Computed values

| crystal | symmetry | functional | result |
|---|---|---|---|
| GaIn3N4 | Pm | r2SCAN | volume of the unit cell 116.1 Å³; number of formula units Z 1 |
| BiHSrZn | P3m1 | HSE06 | cell volume (Z = 1) 90.71 Å³ |
| HfO3Sr | Cmcm | r2SCAN | unit cell volume (Z = 4) 269.6 Å³ |
| CoSiTi | Pnma | PBE | unit-cell volume (12 atoms) 156.5 Å³ |
| AgCuRhTiO4 | P2/m | r2SCAN+U | unit cell volume (16 atoms) 209.4 Å³ |
| CaFe4P2 | P42/mnm | PBE | conventional cell volume 178.1 Å³; number of atoms in the cell 14 |
| IrMoO5 | P-1 | r2SCAN+rVV10 | volume of the conventional unit cell 791.0 Å³; number of atoms in the cell 70 |
| niningerite (MgS) | - | PBEsol | cell volume V 138.8 Å³; number of atoms in the cell 8 |
| Pt2Si3 | P63/mmc | AM05 | cell volume V (10 atoms) 156.9 Å³; volume per atom 15.69 Å³ |
| Bi4CdO12Zn | Pm | PET-OMat-S+D3(BJ) (machine-learned potential) | volume of the conventional unit cell 254.6 Å³; number of formula units Z 1; volume per atom 14.14 Å³ |
| Nb2Ni7 | C2/m | PBEsol | volume of the conventional unit cell (Z = 2) 211.6 Å³; volume per atom 11.75 Å³ |
| Si7Sn | Amm2 | PBEsol | unit cell volume 346.1 Å³; number of formula units Z 2 |
| Ba12Ga5In | C2/m | r2SCAN | volume of the unit cell (Z = 8) 6359 Å³ |
| AuSrZn3 | I4mm | r2SCAN | cell volume (10 atoms) 206.2 Å³ |
| AgO8V3Y | P3m1 | PBE+U | volume of the unit cell (13 atoms) 161.7 Å³ |
| BaCaZnTe3 | Cmcm | r2SCAN | unit cell volume 808.6 Å³; number of formula units Z 4 |